First-principles data

HfGeSi4N8 (R3m) by PET-OMAD-S (machine-learned potential) => volume of the conventional unit cell (hexagonal axes) 395.8 Å³, number of atoms in the cell 42
TaW2Ti (Pm) by r²SCAN => cell volume V (Z = 1) 65.84 Å³, volume per atom 16.46 Å³